Calculated properties

hexagonal potassium mercury arsenide (KHgAs) (P6$_3$/mmc) by r²SCAN with spin–orbit coupling (remark: The undoped crystal's own electrons and holes change the coefficient by 10 μV/K or more up to 10²⁰ per cm³ at 300 K, up to 10²⁰ at 600 K and up to 10²⁰ at 900 K, and the second set's often at heavier doping and lower temperature too. Those values, of which some even have their sign reversed, hang on the gap, and on giving electrons and holes the same relaxation time. r2SCAN usually makes a gap too narrow) -> intrinsic electron or hole concentration at 300 K 7.3e+18 cm^-3, intrinsic electron or hole concentration at 600 K 2.4e+19 cm^-3, intrinsic electron or hole concentration at 900 K 4.8e+19 cm^-3